Formula	Symmetry	Theory	Result
Zr3N2O3	Cmc21	DFT-r2SCAN	volume of the unit cell (Z = 4) 460.5 Å³
HfIrSi	Pnma	DFT-r2SCAN	conventional cell volume 188.2 Å³; number of formula units Z 4; volume per atom 15.68 Å³
rhombohedral Pd₁₂Pt₆Sn	R3̄	DFT-r2SCAN	unit cell volume (hexagonal axes, Z = 3) 867.5 Å³; volume per atom 15.22 Å³
ZnGePAs	Cc	MS-PBEl	volume of the unit cell (16 atoms) 343.6 Å³
Ba2SrSc4O9	R-3m	DFT-PBEsol	volume of the conventional unit cell (hexagonal axes, Z = 3) 668.1 Å³
tetragonal HfNb₂Mo	P4/mmm	DFT-r2SCAN	unit cell volume (Z = 1) 73.32 Å³
ZrNbSi4	P2/c	DFT-PBEsol	volume of the unit cell 183.0 Å³; number of formula units Z 2; volume per atom 15.25 Å³
monoclinic TiTa₂Nb₂	C2/m	DFT-HSE06	volume of the conventional unit cell 178.0 Å³; number of formula units Z 2
CaPd2P2	I4/mmm	r²SCAN+rVV10	cell volume 164.8 Å³; number of atoms in the cell 10; volume per atom 16.48 Å³
monoclinic PS₂	C2	HSE06+D3(BJ)	unit cell volume 518.1 Å³; number of atoms in the cell 24; volume per atom 21.59 Å³
tetragonal Y₄CS₃	I4/mmm	r²SCAN+SOC	unit cell volume 322.9 Å³; number of formula units Z 2; volume per atom 20.18 Å³
orthorhombic TiPtSi	Pnma	DFT-PBE	cell volume 179.9 Å³; number of formula units Z 4
monoclinic Mn₂Be₁₇	C2/m	DFT-r2SCAN	conventional cell volume (Z = 2) 323.0 Å³
rhombohedral Mg₄CuAg₂	R3̄m	DFT-r2SCAN	cell volume (hexagonal axes) 398.6 Å³; number of formula units Z 3
tetragonal calcium titanate	P4mm	DFT (LDA)	unit cell volume 56.31 Å³; number of atoms in the cell 5
hexagonal CdIn₂GeO₆	P6̄m2	DFT-r2SCAN	cell volume (10 atoms) 131.4 Å³; volume per atom 13.14 Å³
rhombohedral CaGa₂	R3̄m	DFT-PBEsol	unit cell volume (hexagonal axes, Z = 3) 213.7 Å³
Sr2Ca2Sb2S	I4/mmm	PET-OMAD-S (machine-learned potential)	volume of the conventional unit cell (Z = 2) 446.6 Å³
rhombohedral WMoN	R3m	DFT-r2SCAN	cell volume (hexagonal axes, 9 atoms) 108.6 Å³
monoclinic In₄Se₃S	P2/m	PET-OMAD-S+D3(BJ) (machine-learned potential)	unit cell volume 428.9 Å³; number of formula units Z 2
Ba3HfTi2O9	P-3m1	r²SCAN+rVV10	volume of the unit cell (15 atoms) 198.0 Å³; volume per atom 13.20 Å³
monoclinic FeCo₂NiPd₄	Pm	MACE-MPA-0 (machine-learned potential)	cell volume V 108.6 Å³; number of formula units Z 1
cubic ordered Sn₀.₇₅Ge₀.₂₅Te	Pm3̄m	MACE-MPA-0 (machine-learned potential)	unit-cell volume 250.8 Å³; number of atoms in the cell 8; volume per atom 31.35 Å³
Mg2Zn2TeS3	Cm	DFT-r2SCAN	unit cell volume 373.3 Å³; number of atoms in the cell 16